First-principles data

Within r2SCAN, orthorhombic NiGaAl<sub>2</sub> in Pnma is found to have an absolute ratio of negative- to positive-Grüneisen mode contributions to thermal expansion at 300 K, calculated with r²SCAN of 0.00 % and a r2SCAN full-QHA average linear CTE at 300 K of 13.2 10⁻⁶/K.